Within HSE12s, Sc4InSeS2 (space group P2/m) is found to have a unit cell volume of 159.3 Å³ and a number of atoms in the cell of 8.

Ta3SbO10 (space group P4mm, #99) was studied in PET-OMat-S (machine-learned potential), where its unit-cell volume (14 atoms) equals 267.1 Å³.